Calculated properties

* MoTaAsSb (Imm2, no. 44): r2SCAN volume of the unit cell 149.8 Å³, number of formula units Z 2, volume per atom 18.72 Å³
* ordered InGa0.5Al0.5O3 (R3, no. 146): SevenNet-l3i5 (machine-learned potential) volume of the unit cell (hexagonal axes, 30 atoms) 330.9 Å³
* Hg2BaF8 (C2, no. 5): r2SCAN volume of the unit cell (22 atoms) 337.3 Å³, volume per atom 15.33 Å³
* MgHg2Te3 (P3m1, no. 156): PBEsol volume of the unit cell (Z = 1) 205.3 Å³